First-principles data

Q: What does r2SCAN with HSE06 band edges give for an As antisite on the Ga site (As_{Ga}) in CuAu-ordered GaAs0.5P0.5 (remark: further charges may be stable)?
A: The unpaired-electron count n_unp at a net charge of +2 is 0.00, the unpaired-electron count n_unp at a net charge of +1 is 1 and the unpaired-electron count n_unp at a net charge of 0 is 0.00.